DFT results

## 1T-ZrS₂ [P3̄m1], free carriers (electrons)
PBEsol on HSE06 bands results
conductivity effective mass along a at 300 K: 0.54 m₀
inertial (conductivity) effective mass parallel to c at 300 K: 2.3 m₀